{"compound": "V4CrFe3", "space_group": "P4/mmm", "method": "GGA-PBEsol", "cell volume (Z = 1) [Å³]": 91.93}
{"compound": "AgAl2AsS2", "space_group": "#36", "method": "r²SCAN", "unit cell volume (24 atoms) [Å³]": 524.6}
{"compound": "Pd(IO3)2", "space_group": "Pbca", "method": "r²SCAN", "unit cell volume [Å³]": 548.6, "number of atoms in the cell": 36, "volume per atom [Å³]": 15.24}
{"compound": "Y-Ir-Pd-Al compound Y3IrPd2Al3", "space_group": "#189", "method": "r²SCAN", "unit cell volume [Å³]": 177.1, "number of atoms in the cell": 9}
{"compound": "NiCoMnMo4B7N7SeS7Br3Cl3", "space_group": "P3", "method": "r2SCAN+rVV10", "volume of the conventional unit cell (70 atoms) [Å³]": 1147, "volume per atom [Å³]": 16.38}
{"compound": "Hf-Zr-Zn compound HfZr3Zn2", "space_group": "#123", "method": "r²SCAN", "unit cell volume [Å³]": 119.9, "number of formula units Z": 1}
{"compound": "AlB2-type VB2", "method": "r2SCAN+rVV10", "cell volume (Z = 1) [Å³]": 23.27}
{"compound": "Ge11C", "space_group": "P3m1", "method": "GGA-PBEsol", "volume of the unit cell [Å³]": 251.4, "number of atoms in the cell": 12}
{"compound": "sodium silver chromium oxide NaAgCr3O7", "space_group": "#69", "method": "PBE+U", "volume of the conventional unit cell [Å³]": 1099, "number of formula units Z": 8}
{"compound": "barium hafnium lead oxide BaHfPb2O6", "space_group": "#99", "method": "SevenNet-l3i5 (machine-learned potential)", "remark": "doubtful: it relaxed to a cell whose proportions differ from the given one's by over 8%", "cell volume V [Å³]": 163.0, "number of atoms in the cell": 10}
{"compound": "Co7Ge2Si2", "space_group": "#156", "method": "DFT-LDA", "cell volume V (11 atoms) [Å³]": 122.0, "volume per atom [Å³]": 11.09}
{"compound": "Cu2CdSnS2Te2", "space_group": "#5", "method": "GGA-PBEsol", "unit cell volume (16 atoms) [Å³]": 395.5}
{"compound": "BeCu2GeSe2S2", "space_group": "#5", "method": "SOGGA", "volume of the conventional unit cell (16 atoms) [Å³]": 289.7}
{"compound": "Be3Cd3SeTe5", "space_group": "#156", "method": "GGA-PBEsol", "unit cell volume [Å³]": 322.8, "number of formula units Z": 1}
{"compound": "aluminum nitride Al2N", "space_group": "#166", "method": "DFT-LDA", "unit-cell volume (hexagonal axes) [Å³]": 193.1, "number of atoms in the cell": 18, "volume per atom [Å³]": 10.73}
{"compound": "lanthanum germanide La4Ge3", "space_group": "#220", "method": "r2SCAN+rVV10", "unit cell volume (28 atoms) [Å³]": 816.5, "volume per atom [Å³]": 29.16}